First-principles data

Compound	Symmetry	System	Method	Remark	Result
amorphous SrTiO3	-	C on O's site, mean over sites	hybrid DFT (HSE06)	this method failed its lab check; a learned potential made the glass	(-/2-) defect level above the top of the valence band 3.31 eV; (-/2-) defect level below the bottom of the conduction band 1.50 eV; (+/-) defect level above the top of the valence band 3.48 eV; (+/-) defect level below the bottom of the conduction band 1.33 eV; (0/2-) defect level above the top of the valence band 3.48 eV; (0/2-) defect level below the bottom of the conduction band 1.32 eV
monoclinic CdC4N2H4Cl2	C2/m	cadmium-site vacancy (V_Cd)	hybrid DFT (HSE06)	further charges may be stable	(2+/+) defect level above the top of the valence band 0.73 eV; (2+/+) defect level below the bottom of the conduction band 3.12 eV; (+/0) defect level above the top of the valence band 1.37 eV; (+/0) defect level below the bottom of the conduction band 2.48 eV; (0/2-) defect level above the top of the valence band 1.42 eV; (0/2-) defect level below the bottom of the conduction band 2.42 eV
monoclinic barium azide	P21/m	nitrogen-site vacancy (V_N), site 2e at 0.78 0.25 0.58	r²SCAN with HSE06 band edges	From another starting structure this defect rearranged the whole cell, so a lower form exists, its energies are upper limits, and its levels may be wrong	(+/0) defect level above the top of the valence band 3.42 eV; (+/0) defect level below the bottom of the conduction band 1.67 eV; (0/-) defect level above the top of the valence band 4.72 eV; (0/-) defect level below the bottom of the conduction band 0.37 eV
trigonal lithium calcium yttrium bromide (LiCaYBr6)	P-31c	substitutional chromium on the lithium site (Cr_Li)	r²SCAN+rVV10 with HSE06 band edges	-	(2+/+) defect level above the top of the valence band 1.45 eV; (2+/+) defect level below the bottom of the conduction band 3.76 eV; (+/0) defect level above the top of the valence band 3.16 eV; (+/0) defect level below the bottom of the conduction band 2.06 eV
HfO2	Pca21	C on Hf's site	r²SCAN with HSE06 band edges	further charges may be stable	(2-/3-) defect level above the top of the valence band 4.76 eV; (2-/3-) defect level below the bottom of the conduction band 1.33 eV; (3-/4-) defect level above the top of the valence band 5.19 eV; (3-/4-) defect level below the bottom of the conduction band 0.90 eV
monoclinic titanium tin oxide (TiSnO3)	P21/m	substitutional indium on the tin site (In_Sn)	hybrid DFT (HSE06)	further charges may be stable	(+/-) defect level above the top of the valence band 1.33 eV; (+/-) defect level below the bottom of the conduction band 1.76 eV
orthorhombic barium silver tin selenide (BaAg2SnSe4)	I222	barium-site vacancy (V_Ba)	r²SCAN+rVV10 with HSE06 band edges	-	(0/-) defect level above the top of the valence band 0.03 eV; (0/-) defect level below the bottom of the conduction band 0.83 eV; (-/2-) defect level above the top of the valence band 0.13 eV; (-/2-) defect level below the bottom of the conduction band 0.74 eV
monoclinic strontium aluminum fluoride	P21/c	substitutional yttrium on the strontium site (Y_Sr), site 4e at 0.26 0.72 0.54	hybrid DFT (HSE06)	-	(+/0) defect level above the top of the valence band 8.89 eV; (+/0) defect level below the bottom of the conduction band 0.92 eV; (0/-) defect level above the top of the valence band 9.68 eV; (0/-) defect level below the bottom of the conduction band 0.14 eV
monoclinic aluminum vanadium oxide (AlV3O9)	C2/c	oxygen self-interstitial (O_i)	hybrid DFT (HSE06)	-	(2+/+) defect level above the top of the valence band 0.19 eV; (2+/+) defect level below the bottom of the conduction band 3.71 eV; (+/0) defect level above the top of the valence band 1.90 eV; (+/0) defect level below the bottom of the conduction band 2.00 eV; (0/2-) defect level above the top of the valence band 2.38 eV; (0/2-) defect level below the bottom of the conduction band 1.52 eV
orthorhombic trilithium heptaphosphide	P212121	substitutional oxygen on the phosphorus site (O_P), site 4a at 0.03 0.93 0.23	DD-RSH-CAM	further charges may be stable	(+/-) defect level above the top of the valence band 1.18 eV; (+/-) defect level below the bottom of the conduction band 1.70 eV
monoclinic copper hafnium telluride (Cu2HfTe3)	C2/m	interstitial hydrogen (H_i)	r²SCAN with HSE06 band edges	-	(+/0) defect level above the top of the valence band 0.14 eV; (+/0) defect level below the bottom of the conduction band 0.41 eV; (0/-) defect level above the top of the valence band 0.16 eV; (0/-) defect level below the bottom of the conduction band 0.39 eV
ordered Hf0.5Zr0.5O2	Pc	vacancy–hydrogen complex (V_Hf–H_i), an ordered alloy	hybrid DFT (HSE06)	the host may rearrange around v_Hf–H_i(+1); the host may rearrange around v_Hf–H_i(0)	(+/0) defect level above the top of the valence band 1.36 eV; (+/0) defect level below the bottom of the conduction band 4.22 eV
triclinic Cu2ZnSnSe3S	P1	substitutional fluorine on the selenium site (F_Se), site 1a at 0.16 0.64 0.78	DD-RSH-CAM	-	(+/-) defect level above the top of the valence band 0.88 eV; (+/-) defect level below the bottom of the conduction band 0.33 eV
orthorhombic strontium calcium phosphide (Sr2CaP2)	Ibam	phosphorus-site vacancy (V_P)	DD-RSH-CAM	-	(3+/2+) defect level above the top of the valence band 0.00 eV; (3+/2+) defect level below the bottom of the conduction band 2.24 eV; (2+/+) defect level above the top of the valence band 0.86 eV; (2+/+) defect level below the bottom of the conduction band 1.38 eV; (+/0) defect level above the top of the valence band 1.81 eV; (+/0) defect level below the bottom of the conduction band 0.43 eV
monoclinic lithium orthoborate	P21/c	substitutional cobalt on the lithium site (Co_Li), site 4e at 0.01 0.23 0.48	DD-RSH-CAM	-	(2+/+) defect level above the top of the valence band 0.81 eV; (2+/+) defect level below the bottom of the conduction band 9.20 eV; (+/0) defect level above the top of the valence band 7.24 eV; (+/0) defect level below the bottom of the conduction band 2.77 eV; (0/-) defect level above the top of the valence band 8.67 eV; (0/-) defect level below the bottom of the conduction band 1.34 eV
monoclinic Li2HPO3·H2O	P21/c	hydrogen self-interstitial (H_i)	hybrid DFT (HSE06)	-	(+/-) defect level above the top of the valence band 4.60 eV; (+/-) defect level below the bottom of the conduction band 3.31 eV